Task: estimate the HSE06 result for Sb at the Sc position (Sb$_\text{Sc}$) (15-fold site) in Sc$_5$Si$_3$ (P6$_3$/mcm) (sublattice concentration 1/20).
Answer: N(E) within ~0.4 eV of E$_F$ 0.443 states/eV per atom

Task: estimate the HSE06 result for a neutral Au-on-Ga antisite (Au$_\text{Ga}$) (site 2 of 2) in Sc$_4$AuGa$_3$ (P4/mmm) (simulation box of 32 atoms).
Answer: N(E) within ~0.4 eV of E$_F$ 0.413 states/eV per atom